Within GGA-PBEsol, CsScS$_{2}$ in P6$_{3}$/mmc, No. 194 (uniaxial [1$\bar{1}$00] strain of -4.5%, laterally clamped) is found to have a strain energy per atom of 15.07 meV atom⁻¹ and a uniaxial stress (tension positive) of -4.323 GPa.
Bi$_{2}$O$_{2}$Se in I4/mmm, No. 139 (under +2.25% shear between [001] and [100]) was studied in r2SCAN meta-GGA, where its strain energy per atom equals 0.267 meV atom⁻¹ and its shear stress component equals 0.224 GPa.
Within PET-OMAD-S (machine-learned potential), Ni$_{3}$In$_{2}$Te$_{2}$ in C2/m, No. 12 (+1.5% biaxial strain in (100), no Poisson relaxation) is found to have a strain energy per atom of 4.814 meV atom⁻¹ and an average in-plane normal stress (+ tensile, − compressive) of 2.605 GPa.
Within PET-OMAD-S+D3(BJ) (machine-learned potential), hexagonal perovskite Ba$_{5}$Ta$_{4}$O$_{15}$ (+1% (0001) biaxial strain) is found to have a strain energy per atom of 2.317 meV atom⁻¹ and an average in-plane normal stress (+ tensile, − compressive) of 2.631 GPa.
Hf3Ta4TiSi4 in Amm2 (-1% biaxial strain in the (001) plane) was studied in MACE-MPA-0 (machine-learned potential), where its strain energy per atom equals 3.503 meV atom⁻¹ and its average in-plane normal stress (+ tensile, − compressive) equals -3.359 GPa.
hexagonal CdS (+0.5% uniaxial deformation along [1$\bar{1}$00]) was studied in Stillinger-Weber (force field), where its strain energy per atom equals 0.202 meV atom⁻¹ and its uniaxial stress (tension positive) equals 0.522 GPa.
Nb$_{2}$Mo$_{5}$ in C2/m, No. 12 (+1.5% (001) biaxial strain) was studied in PET-OMAD-S (machine-learned potential), where its strain energy per atom equals 7.751 meV atom⁻¹ and its average in-plane normal stress (+ tensile, − compressive) equals 5.189 GPa.
Within PET-OMat-S (machine-learned potential), GeSi$_{6}$C in R3m, No. 160 (+0.8% uniaxial deformation along [1$\bar{1}$00]) is found to have a strain energy per atom of 0.469 meV atom⁻¹ and a uniaxial stress (tension positive) of 1.089 GPa.
Within r2SCAN meta-GGA, C in Fd-3m (+2.4% uniaxial strain along [111], other dimensions held) is found to have a strain energy per atom of 11.84 meV atom⁻¹ and a uniaxial stress (tension positive) of 27.23 GPa.
Within N12, PbCdSn$_{2}$Se$_{4}$ in Pmmm, No. 47 (under +1.12% shear between [100] and [010]) is found to have a strain energy per atom of 0.122 meV atom⁻¹ and a shear stress component of 0.145 GPa.
Within HSE06+D3(BJ), Pt$_{3}$TeS$_{5}$ in Cm, No. 8 (+3% uniaxial deformation along [010]) is found to have a strain energy per atom of 8.965 meV atom⁻¹ and a uniaxial stress (tension positive) of 5.307 GPa.
Within PET-OMat-S (machine-learned potential), Al$_{3}$NPAs in Imm2, No. 44 (uniaxial [010] strain of +1%, laterally clamped) is found to have a strain energy per atom of 1.007 meV atom⁻¹ and a uniaxial stress (tension positive) of 1.821 GPa.
dolomite CaMgC2O6 in R-3 (+1.6% uniaxial strain along [11-20]) was studied in r2SCAN meta-GGA, where its strain energy per atom equals 1.245 meV atom⁻¹ and its uniaxial stress (tension positive) equals 2.343 GPa.
In5P2As2Sb in Cm (-0.8% uniaxial strain along [100]) was studied in GGA-PBEsol, where its strain energy per atom equals 0.485 meV atom⁻¹ and its uniaxial stress (tension positive) equals -0.688 GPa.
B$_{3}$PAsSb in P3m1, No. 156 (uniaxial [0001] strain of +1.6%, laterally clamped) was studied in r2SCAN meta-GGA, where its strain energy per atom equals 3.701 meV atom⁻¹ and its uniaxial stress (tension positive) equals 5.141 GPa.
wurtzite InAs in P63mc (-0.8% uniaxial strain along [0001]) was studied in rev-vdW-DF2, where its strain energy per atom equals 0.518 meV atom⁻¹ and its uniaxial stress (tension positive) equals -0.699 GPa.
Within GGA-PBEsol, FeCu12In3 in P4/mmm (+4.5% uniaxial strain along [100]) (remark: doubtful) is found to have a strain energy per atom of 3.076 meV atom⁻¹.
Within GGA-PBEsol, Hg$_{3}$Zn$_{4}$Te$_{7}$ in R3m, No. 160 (-4.5% biaxial strain in (0001), no Poisson relaxation) is found to have a strain energy per atom of 46.07 meV atom⁻¹ and an average in-plane normal stress (+ tensile, − compressive) of -5.788 GPa.
Within r2SCAN+D4+SOC, Cd$_{2}$Si$_{2}$PSbAs$_{2}$ in C2, No. 5 (-1% uniaxial deformation along [010]) is found to have a strain energy per atom of 0.496 meV atom⁻¹ and a uniaxial stress (tension positive) of -0.645 GPa.
Ni3In in Pm-3m (+1% uniaxial strain along [110]) was studied in MACE-MPA-0 (machine-learned potential), where its strain energy per atom equals 0.752 meV atom⁻¹ and its uniaxial stress (tension positive) equals 1.800 GPa.
Within MACE-MPA-0 (machine-learned potential), TiO2-II in Pbcn (-1.5% biaxial strain in the (001) plane, other dimensions held) is found to have a strain energy per atom of 6.405 meV atom⁻¹ and an average in-plane normal stress (+ tensile, − compressive) of -6.742 GPa.
Within PET-OMat-S (machine-learned potential), ZnO2 in Pa-3 (+3% biaxial strain in the (001) plane) is found to have a strain energy per atom of 9.980 meV atom⁻¹ and an average in-plane normal stress (+ tensile, − compressive) of 4.914 GPa.
Within rVV10, BiSb$_{3}$S$_{4}$Te$_{2}$ in Cm, No. 8 (-1% uniaxial deformation along [010]) is found to have a strain energy per atom of 0.584 meV atom⁻¹ and a uniaxial stress (tension positive) of -0.666 GPa.
Si4C3Ge in I-42m (+1.6% uniaxial strain along [001]) was studied in PET-OMAD-S (machine-learned potential), where its strain energy per atom equals 2.118 meV atom⁻¹ and its uniaxial stress (tension positive) equals 3.444 GPa.